First-principles data

Task: estimate the r2SCANh result for KOsF6 (R-3) (remark: the magnetic order is undecided).
Answer: magnetic moment 0.00 Bohr magnetons per atom

Q: What does r²SCAN give for orthorhombic Cu3Ag2Au3 intermetallic (Immm, no. 71)?
A: The interband imaginary permittivity ε″ at 3 eV is 6.1 and the interband imaginary permittivity ε″ at 5 eV is 4.6.

Q: What does r2SCAN+rVV10 give for triclinic AuSe2Br6 (P-1, no. 2)?
A: The electron effective mass at 9° from the c axis is 0.39 m0, the electron effective mass at 27° from [110] is 1.8 m0 and the electron effective mass at 23° from [1−10] is 5.5 m0.

Task: estimate the HSE result for WRu4NiAl2 (R-3m).
Answer: cell volume per atom 13.3 Å3/atom

Task: estimate the rVV10+SOC result for orthorhombic MgGeZn2O4 (Pmm2, no. 25) (on the lattice of MgSnZn2O4).
Answer: theoretical E_g^dir 2.105 eV

Task: estimate the r2SCAN + spin-orbit coupling result for holes in stannite Cu2ZnSiTe4 (I-42m) (remark: The undoped crystal's own electrons and holes change the coefficient by 10 μV/K or more up to 10¹⁹ per cm³ at 600 K and up to 10¹⁹ at 900 K, and the second set's often at heavier doping and lower temperature too. Those values, of which some even have their sign reversed, hang on the gap, and on giving electrons and holes the same relaxation time. r2SCAN usually makes a gap too narrow. HSE06 gives these bands a gap of 0.84 eV).
Answer: Seebeck coefficient (1e+18 cm⁻³ doping, 300 K) 417 μV K⁻¹, Seebeck coefficient (1e+19 cm⁻³ doping, 300 K) 235 μV K⁻¹, Seebeck coefficient (1e+20 cm⁻³ doping, 300 K) 93 μV K⁻¹ and Seebeck coefficient (1e+21 cm⁻³ doping, 300 K) 35 μV K⁻¹

Q: What does r2SCAN+rVV10 give for tetragonal Ra(OH)Cl·2H2O (P4/nmm, no. 129)?
A: The nearest-neighbour bond length d(O–H) is 0.96 Å, the nearest-neighbour bond length d(Ra–O) is 2.83 Å and the nearest-neighbour bond length d(Ra–Cl) is 3.28 Å.

Q: What does r²SCAN give for monoclinic Zr2Pd3Au2 intermetallic (C2/m, no. 12) (remark: metallic, and in good metals electrons carry most of the heat)?
A: The B/G is 2.77, the speed of longitudinal sound waves is 4.53 km s⁻¹, the transverse wave speed c_T is 2.24 km s⁻¹, the mean sound speed is 2.51 km s⁻¹, the Debye temperature (Θ_D) is 290 K and the minimum lattice thermal conductivity κ_min is 0.75 W m-1 K-1.

Task: estimate the LDA result for TiV2Ga3 (Cmmm).
Answer: minimum optical phonon frequency ω_min at the Γ point (imaginary modes negative) 173.4 cm^-1

Task: estimate the r2SCAN+rVV10 result for rhombohedral barium rhodium antimonide (BaRh2Sb) (R-3m, no. 166).
Answer: E_form -0.60 eV per atom

Task: estimate the r²SCAN result for tetragonal barium vanadium arsenide (Ba2V5As5) (I4/m, no. 87).
Answer: incompressibility 51 GPa

Task: estimate the r²SCAN result for BiMnS2Cl (Pnma) (at 300 K).
Answer: 50% thermal conductivity accumulation frequency at 100 nm grain size 42 cm^-1 and 90% thermal conductivity accumulation frequency at 100 nm grain size 139 cm^-1